With PBE, we obtain for rhombohedral Sb a volume of the conventional unit cell (hexagonal axes, 6 atoms) of 196.3 Å³.
Calculations on TiMoAl₆ (Cmmm) with PBEsol yield a volume of the conventional unit cell of 242.0 Å³ and a number of atoms in the cell of 16.
Calculations on NbPt₃ (Pmmn) with PET-MAD-S 1.6 (machine-learned potential) yield a volume of the conventional unit cell (Z = 2) of 125.4 Å³.
With r2SCAN+D3(BJ)-ATM, we obtain for SnO₂ (P3₂21) a volume of the conventional unit cell (Z = 3) of 144.4 Å³ and a volume per atom of 16.05 Å³.
With r²SCAN, we obtain for In2AlN3 (I-4m2) a volume of the conventional unit cell of 164.3 Å³ and a number of atoms in the cell of 12.
Calculations on TiAl8 (I4/mmm) with PBE yield a volume of the conventional unit cell (18 atoms) of 294.8 Å³.
With LAK, we obtain for Sr₂Ca₂MgCdAs₂Sb₂ (Cm) a volume of the conventional unit cell of 610.9 Å³, a number of atoms in the cell of 20 and a volume per atom of 30.54 Å³.
Calculations on Cu2ZnTcO6 (P-1) with r²SCAN yield a volume of the conventional unit cell of 215.8 Å³ and a number of atoms in the cell of 20.
Calculations on B2 CoAl with r2SCAN+rVV10 yield a volume of the conventional unit cell (Z = 1) of 22.35 Å³.
Calculations on LiAlSi (F4̄3m) with PET-OMat-S (machine-learned potential) yield a volume of the conventional unit cell (12 atoms) of 209.2 Å³.
Calculations on MgWO₄ (Cmmm) with r2SCAN+U yield a volume of the conventional unit cell of 132.8 Å³ and a number of formula units Z of 2.
With PBEsol, we obtain for HfBeSi (P6₃/mmc) a volume of the conventional unit cell (Z = 2) of 82.80 Å³ and a volume per atom of 13.80 Å³.